We ran r2SCAN on hexagonal zirconium manganese antimonide Zr$_{5}$MnSb$_{3}$ [P$\bar{6}$2m] and found that its energy above hull is 56 meV/atom, its cohesive energy is 5.02 eV/atom, its states at Fermi level is 0.57 per eV per atom, its unenhanced Sommerfeld coefficient is 12.15 mJ/(mol K²), its density is 7.64 g/cm³ and its formation energy with spin-orbit coupling is -0.656 eV/atom.
We ran r2SCAN on monoclinic intermetallic Cu$_{6}$Au$_{2}$Al [C2/m] and found that its energy above hull is 75 meV/atom, its cohesive energy is 3.81 eV/atom, its states at Fermi level is 0.26 per eV per atom, its unenhanced Sommerfeld coefficient is 5.49 mJ/(mol K²), its density is 10.96 g/cm³ and its formation energy with spin-orbit coupling is -0.061 eV/atom.
When ScZr2Ni3Al3 [Amm2] is calculated with r2SCAN, the energy above hull is 0.0 meV/atom, the cohesive energy is 5.13 eV/atom, the states at Fermi level is 0.48 per eV per atom, the unenhanced Sommerfeld coefficient is 10.17 mJ/(mol K²) and the density is 5.66 g/cm³.
We ran r2SCAN on Mg3Pd12Bi [P4/mmm] and found that its energy above hull is 9 meV/atom, its cohesive energy is 3.95 eV/atom, its states at Fermi level is 0.72 per eV per atom, its unenhanced Sommerfeld coefficient is 27.2 mJ/(mol K²), its density is 10.31 g/cm³ and its formation energy with spin-orbit coupling is -0.397 eV/atom.
When Ti5Co4In [P4/mmm] is calculated with r2SCAN, the energy above hull is 28 meV/atom, the cohesive energy is 4.82 eV/atom, the states at Fermi level is 0.56 per eV per atom, the unenhanced Sommerfeld coefficient is 13.3 mJ/(mol K²) and the density is 6.75 g/cm³.
When orthorhombic intermetallic CaYPtAu [Amm2] is calculated with r2SCAN, the energy above hull is 71 meV/atom, the cohesive energy is 4.86 eV/atom, the states at Fermi level is 0.65 per eV per atom, the unenhanced Sommerfeld coefficient is 6.12 mJ/(mol K²), the density is 9.28 g/cm³ and the formation energy with spin-orbit coupling is -1.019 eV/atom.
When TiTaNbMo [Imm2] is calculated with r2SCAN, the energy above hull is 21 meV/atom, the cohesive energy is 6.26 eV/atom, the states at Fermi level is 1.03 per eV per atom, the unenhanced Sommerfeld coefficient is 9.76 mJ/(mol K²), the density is 10.17 g/cm³ and the formation energy with spin-orbit coupling is -0.084 eV/atom.
We ran r2SCAN+rVV10 on tetragonal lanthanum bismuth telluride La$_{2}$BiTe [I4$_{1}$/amd] and found that its energy above hull is 0.0 meV/atom, its cohesive energy is 4.98 eV/atom, its states at Fermi level is 0.47 per eV per atom, its unenhanced Sommerfeld coefficient is 4.44 mJ/(mol K²), its density is 7.28 g/cm³ and its formation energy with spin-orbit coupling is -1.587 eV/atom.
We ran r2SCAN on hexagonal barium rhodium germanide BaRh$_{6}$Ge$_{4}$ [P$\bar{6}$m2] and found that its energy above hull is 7 meV/atom, its cohesive energy is 5.19 eV/atom, its states at Fermi level is 0.37 per eV per atom, its unenhanced Sommerfeld coefficient is 9.6 mJ/(mol K²) and its density is 9.79 g/cm³.
We ran r2SCAN+U on monoclinic lanthanum silver iron oxide La$_{3}$AgFe$_{4}$O$_{12}$ [Pm] and found that its energy above hull is 58 meV/atom, its states at Fermi level is 0.35 per eV per atom, its unenhanced Sommerfeld coefficient is 16.6 mJ/(mol K²) and its density is 6.67 g/cm³.
When Ba6PI3Br2 [C2/m] is calculated with r2SCAN+rVV10, the energy above hull is 29 meV/atom, the cohesive energy is 3.75 eV/atom, the states at Fermi level is 0.50 per eV per atom, the unenhanced Sommerfeld coefficient is 14.3 mJ/(mol K²), the density is 5.03 g/cm³ and the formation energy with spin-orbit coupling is -1.725 eV/atom.
When hexagonal zirconium tin carbide Zr$_{4}$SnC$_{3}$ [P6$_{3}$/mmc] is calculated with r2SCAN, the energy above hull is 0.0 meV/atom, the cohesive energy is 7.07 eV/atom, the states at Fermi level is 0.29 per eV per atom, the unenhanced Sommerfeld coefficient is 5.44 mJ/(mol K²), the density is 6.92 g/cm³ and the formation energy with spin-orbit coupling is -0.966 eV/atom.
When Zr4CoGe [P4/mcc] is calculated with r2SCAN, the energy above hull is 73 meV/atom, the cohesive energy is 5.66 eV/atom, the states at Fermi level is 0.92 per eV per atom, the unenhanced Sommerfeld coefficient is 13.08 mJ/(mol K²) and the density is 7.11 g/cm³.
Measurements on Ta3Be2 (P4/mbm) find a density of 13.27 g/cm³ (X-ray density). When tetragonal intermetallic Ta$_{3}$Be$_{2}$ [P4/mbm] is calculated with r2SCAN, the energy above hull is 0.0 meV/atom, the cohesive energy is 6.50 eV/atom, the states at Fermi level is 0.69 per eV per atom, the unenhanced Sommerfeld coefficient is 8.20 mJ/(mol K²), the density is 13.24 g/cm³ and the formation energy with spin-orbit coupling is -0.208 eV/atom.
When monoclinic PdGeSb [P2$_{1}$/c] is calculated with r2SCAN, the energy above hull is 34 meV/atom, the cohesive energy is 3.79 eV/atom, the states at Fermi level is 0.12 per eV per atom, the unenhanced Sommerfeld coefficient is 0.87 mJ/(mol K²), the density is 8.13 g/cm³ and the formation energy with spin-orbit coupling is -0.275 eV/atom.
We ran r2SCAN on tetragonal scandium nickel boride ScNiB$_{4}$ [I4/mmm] and found that its energy above hull is 74 meV/atom, its cohesive energy is 6.11 eV/atom, its states at Fermi level is 0.27 per eV per atom, its unenhanced Sommerfeld coefficient is 3.78 mJ/(mol K²) and its density is 4.35 g/cm³.
We ran r2SCAN on rhombohedral intermetallic ScTi$_{6}$Sn$_{4}$ [R$\bar{3}$m] and found that its energy above hull is 0.0 meV/atom, its cohesive energy is 4.56 eV/atom, its states at Fermi level is 0.70 per eV per atom, its unenhanced Sommerfeld coefficient is 18.3 mJ/(mol K²), its density is 6.17 g/cm³ and its formation energy with spin-orbit coupling is -0.456 eV/atom.
We ran r2SCAN on InIrO4 [P21/c] and found that its energy above hull is 24 meV/atom, its cohesive energy is 4.70 eV/atom, its states at Fermi level is 0.16 per eV per atom, its unenhanced Sommerfeld coefficient is 2.28 mJ/(mol K²), its density is 8.74 g/cm³ and its formation energy with spin-orbit coupling is -1.242 eV/atom.
When tetragonal lithium calcium platinum silicide LiCa$_{2}$Pt$_{4}$Si$_{3}$ [P$\bar{4}$m2] is calculated with r2SCAN, the energy above hull is 0.0 meV/atom, the cohesive energy is 5.26 eV/atom, the states at Fermi level is 0.50 per eV per atom, the unenhanced Sommerfeld coefficient is 11.8 mJ/(mol K²), the density is 9.13 g/cm³ and the formation energy with spin-orbit coupling is -0.989 eV/atom.
When orthorhombic intermetallic MgFeGa$_{4}$ [Pmma] is calculated with r2SCAN, the energy above hull is 56 meV/atom, the cohesive energy is 3.03 eV/atom, the states at Fermi level is 0.24 per eV per atom, the unenhanced Sommerfeld coefficient is 3.36 mJ/(mol K²) and the density is 6.21 g/cm³.
Experimentally, NpAl4 (Imma) has a density of 6.037 g/cm³ (X-ray density). We ran r2SCAN on orthorhombic intermetallic NpAl$_{4}$ [Imma] and found that its energy above hull is 0.0 meV/atom, its cohesive energy is 4.06 eV/atom, its states at Fermi level is 0.28 per eV per atom, its unenhanced Sommerfeld coefficient is 3.35 mJ/(mol K²) and its density is 6.03 g/cm³.
We ran r2SCAN on rhombohedral intermetallic Sc$_{2}$Fe$_{3}$Co [R$\bar{3}$m] and found that its energy above hull is 0.0 meV/atom, its cohesive energy is 4.71 eV/atom, its states at Fermi level is 0.32 per eV per atom, its unenhanced Sommerfeld coefficient is 4.44 mJ/(mol K²) and its density is 6.05 g/cm³.
We ran r2SCAN on monoclinic intermetallic Ba$_{8}$Pd$_{2}$In$_{3}$ [C2/m] and found that its energy above hull is 97 meV/atom, its cohesive energy is 2.84 eV/atom, its states at Fermi level is 0.77 per eV per atom, its unenhanced Sommerfeld coefficient is 23.5 mJ/(mol K²) and its density is 5.12 g/cm³.
When monoclinic Ti$_{2}$TeSe$_{3}$ [Pm] is calculated with r2SCAN+rVV10, the energy above hull is 4 meV/atom, the cohesive energy is 4.59 eV/atom, the states at Fermi level is 0.24 per eV per atom, the unenhanced Sommerfeld coefficient is 3.48 mJ/(mol K²), the density is 5.40 g/cm³ and the formation energy with spin-orbit coupling is -1.185 eV/atom.